Within r²SCAN+rVV10 on a learned potential's paths, lead diffusion via vacancies in cotunnite (PbCl2) (Pnma) (ion charge: 2, path: the easiest that leads in all three directions) is found to have a migration barrier in all three directions of 1.36 eV.

Within r²SCAN+U+rVV10 on a learned potential's paths, chlorine diffusion via vacancies in CdCl2-type NiCl2 (ion charge: -1, path: the easiest that leads in all three directions) is found to have a migration barrier in all three directions of 1.72 eV.

Mg_i diffusion in hexagonal Laves phase CaMg2 (path: the easiest that leads in all three directions) was studied in r²SCAN on a learned potential's paths, where its migration barrier in all three directions equals 0.17 eV.